DFT results

formula  space group  functional  remark  piezoelectric strain coefficient (d11) [pC/N]  piezoelectric strain coefficient (d12) [pC/N]  piezoelectric strain coefficient (d13) [pC/N]  piezoelectric strain coefficient (d15) [pC/N]  piezoelectric strain coefficient (d24) [pC/N]  piezoelectric strain coefficient (d26) [pC/N]
BaNiFeF7  Cc, No. 9  r2SCAN+U and HSE06  signs depend on the cell's orientation  -0.3  -1.5  0.2  1.9  -1.4  -1.2